Computed values

When tetragonal BeCu2SiSe4 (I-4, #82) is calculated with r2SCAN, the wavenumber of the most intense Raman band in the region above 50 cm⁻¹ is 217 cm^-1, the Raman efficiency of the most intense line above 50 cm⁻¹ is 5135.7 10⁻⁹ per cm and steradian, the combined scattering efficiency of all Raman peaks above 50 cm⁻¹ (longitudinal optical phonons omitted) is 11752.2 10⁻⁹ per cm and steradian and the area of the dominant Raman line normalised to that of the whole spectrum is 44 %.